Calculated properties

ThCr2Si2-type YIr2Si2 by r²SCAN -> cell volume V (Z = 2) 163.9 Å³
θ-alumina by HSE -> cell volume 187.0 Å³, number of formula units Z 4
delta-AuSn (space group P63/mmc) by HSE -> unit cell volume 92.40 Å³, number of formula units Z 2
Ca2TeO (space group P4/mmm) by r²SCAN -> cell volume V 99.09 Å³, number of formula units Z 1, volume per atom 24.77 Å³
tetragonal rutile tin dioxide by DFT-LDA -> volume of the unit cell (Z = 2) 71.32 Å³, volume per atom 11.89 Å³
calcium iron antimonide (CaFe4Sb12) (space group Im-3) by vdW-DF-cx -> cell volume V (34 atoms) 752.4 Å³
SnSi3Ge4 (space group Amm2) by GFN1-xTB (tight binding) -> unit cell volume 386.2 Å³, number of formula units Z 2
Hf2ReS3Se3 (space group Cm) by r2SCAN+D3(BJ) -> volume of the conventional unit cell 391.3 Å³, number of formula units Z 2
PbGaF5 (space group C2/c) by GGA-PBEsol -> cell volume (28 atoms) 447.5 Å³, volume per atom 15.98 Å³
In36 Pd1 Se18 Te17 (space group P3m1) by r2SCAN+rVV10 -> unit cell volume (Z = 1) 2296 Å³, volume per atom 31.89 Å³
PbSe2 (space group I4/mcm) by LAK -> cell volume (12 atoms) 348.3 Å³
cesium magnesium hydride (Cs3Mg2H7) (space group I4/mmm) by r²SCAN -> unit cell volume 424.8 Å³, number of atoms in the cell 24
intermetallic SrAu3Ga (space group I4mm) by GGA-PBEsol -> volume of the unit cell 215.6 Å³, number of formula units Z 2, volume per atom 21.56 Å³
zirconium titanium nitride (ZrTi3N2) (space group Imma) by HSE12+SOC -> unit cell volume 311.7 Å³, number of formula units Z 4, volume per atom 12.99 Å³
Mn1 O6 Si2 Sr1 (space group Imm2) by r2SCAN+U -> conventional cell volume (Z = 2) 185.6 Å³
F1 Na1 O3 Sr3 (space group I-43m) by GGA-PBEsol -> volume of the conventional unit cell (Z = 8) 1039 Å³
Cs3O4F (space group I4/mmm) by PET-OMAD-S (machine-learned potential) -> cell volume V 370.8 Å³, number of formula units Z 2, volume per atom 23.18 Å³
intermetallic Ba4Co (space group Fdd2) by MACE-MPA-0 (machine-learned potential) -> unit cell volume 2061 Å³, number of atoms in the cell 40, volume per atom 51.52 Å³
Hg2 S2 Se1 Te1 Zn2 (space group Pm) by r²SCAN -> volume of the conventional unit cell 204.8 Å³, number of atoms in the cell 8, volume per atom 25.60 Å³
titanium indium nitride (Ti3InN4) (space group Pm-3m) by PET-OMat-S (machine-learned potential) -> unit cell volume 84.09 Å³, number of atoms in the cell 8, volume per atom 10.51 Å³
Ca1 Cl2 Cs2 I2 (space group I4/mmm) by GGA-PBEsol -> unit-cell volume (14 atoms) 551.6 Å³, volume per atom 39.40 Å³
Cd2GeS4 (space group I-42m) by HSE -> unit-cell volume (14 atoms) 359.8 Å³
intermetallic Mn2Fe4AlSn5 (space group Immm) by r²SCAN -> cell volume (Z = 2) 432.6 Å³, volume per atom 18.03 Å³
intermetallic LiMg2Ga (space group Fm-3m) by MACE-MPA-0 (machine-learned potential) -> unit cell volume 296.0 Å³, number of formula units Z 4, volume per atom 18.50 Å³
TiP-type molybdenum monocarbide by HSE -> cell volume V 81.55 Å³, number of atoms in the cell 8, volume per atom 10.19 Å³
Rb4CuAu3O8 (space group Cm) by r²SCAN -> conventional cell volume 678.6 Å³, number of formula units Z 2
hafnium indium boride (Hf2InB2) (space group Cmmm) by r2SCAN-L -> volume of the conventional unit cell (10 atoms) 149.2 Å³
InSBr (space group Pmmn) by optB86b-vdW -> unit-cell volume (Z = 2) 158.3 Å³
intermetallic AgAu4Al (space group Cmmm) by r²SCAN -> unit cell volume (24 atoms) 432.0 Å³
rocksalt lead polonide by GGA-PBEsol -> unit-cell volume 284.1 Å³, number of formula units Z 4
C15H20O4S (space group P-1) by r2SCAN+rVV10 -> unit cell volume 684.0 Å³, number of atoms in the cell 80
RbZnRhF6 (space group Imma) by r²SCAN -> unit-cell volume 555.5 Å³, number of atoms in the cell 36